Compound  Symmetry  Method  Remark  Result
Nb4Ni2N  Fd-3m  r²SCAN  -  rms displacement along one axis at 298 K (Nb) 0.059 Å; rms displacement along one axis at 298 K (Ni) 0.070 Å; rms displacement along one axis at 298 K (N) 0.062 Å
Mo2RuNi  P4/mmm  PBEsol  without LO-TO splitting  top optical phonon 240 cm-1